Calculated properties

According to PBEsol, C2MoZr (P-6m2) (remark: without LO-TO splitting) has a top zone-centre optical mode of 721 1/cm.
At the r2SCAN level, PbZr(PO4)2 (I-4m2) shows an E_form of -2.52 eV atom⁻¹.